Computed values

formula & space group & system & method & remark & highest Γ-point phonon frequency [cm⁻¹] \\
\hline
AgBrCl & P2$_{1}$/m, monoclinic & - & GFN1-xTB (tight binding) & doubtful: it relaxed to a cell whose proportions differ from the given one's by over 8%; without LO-TO splitting & 209 \\
AlBP$_{2}$ & P$\bar{4}$m2, tetragonal & - & PET-OMat-S (machine-learned potential) & without LO-TO splitting & 691 \\
SrTe & P6$_{3}$/mmc, hexagonal & pressurized to 3 GPa & r²SCAN & without LO-TO splitting & 177 \\
Ga8Te3Se & Amm2 & - & GGA-PBEsol & without LO-TO splitting & 140 \\
Li2PtH6 & Fm-3m & - & r²SCAN & without LO-TO splitting & 2213 \\
SnSc$_{4}$C$_{2}$Sb & P$\bar{6}$m2, hexagonal & - & MACE-MPA-0 (machine-learned potential) & without LO-TO splitting & 443 \\
FeV$_{2}$ & Fmmm, orthorhombic & - & PET-OMat-S (machine-learned potential) & without LO-TO splitting & 261 \\
PdY & Cmcm, orthorhombic & at the lattice parameters of YNi & HSE & doubtful: it relaxed to a cell whose proportions differ from the given one's by over 8%; without LO-TO splitting & 214 \\
Zr$_{4}$HfS$_{3}$Se$_{7}$ & P3m1, trigonal & +3% axial strain along [11$\bar{2}$0] at fixed cross-section & CHGNet 0.3.0+D3(BJ) (machine-learned potential) & without LO-TO splitting & 274 \\
ZnGeF4 & C2/c & - & r2SCAN+rVV10 & without LO-TO splitting & 555 \\
Sr11In3Ga4 & Fm-3m & - & r²SCAN & without LO-TO splitting & 198 \\
ZnTi$_{2}$N MAX phase & - & - & AM05 & without LO-TO splitting & 642 \\
ordered Ta$_{0.5}$Nb$_{0.5}$Mo$_{7}$ & Cmmm, orthorhombic & - & MACE-MPA-0 (machine-learned potential) & without LO-TO splitting & 257 \\
chalcopyrite AlCuTe$_{2}$ & - & pressurized to 1.5 GPa & GGA-PBEsol & without LO-TO splitting & 326 \\
Y2Zr2O5S2 & I4/mmm & - & r²SCAN & has imaginary modes; without LO-TO splitting & 834 \\
NbTe2Cl2 & C2/m & - & optB88-vdW & without LO-TO splitting & 269 \\
Hg2ZnSe2Te & I-4m2 & - & LDA & without LO-TO splitting & 200 \\
KICl2 & R-3m & - & HSE & without LO-TO splitting & 267 \\
In$_{2}$Ni$_{2}$Sb & P$\bar{3}$m1, trigonal & at the lattice parameters of Au$_{2}$In$_{2}$Sb & MACE-MPA-0 (machine-learned potential) & without LO-TO splitting & 171 \\
Sb$_{2}$S$_{2}$Te & I4/mmm, tetragonal & - & GGA-PBEsol & without LO-TO splitting & 291 \\
CaSr$_{2}$P$_{2}$ & Cmc2$_{1}$, orthorhombic & - & r2SCAN+rVV10 & without LO-TO splitting & 307 \\
Hg2GeSiAs4 & I-4 & +2% uniaxial strain along [001], other dimensions held & GGA-PBEsol & without LO-TO splitting & 351 \\
InZr$_{4}$B$_{2}$Se & P$\bar{6}$m2, hexagonal & - & SevenNet-0 (machine-learned potential) & without LO-TO splitting & 430 \\
ordered W$_{0.5}$Mo$_{0.5}$O$_{3}$ & R3m, rhombohedral & - & r²SCAN & without LO-TO splitting & 1061 \\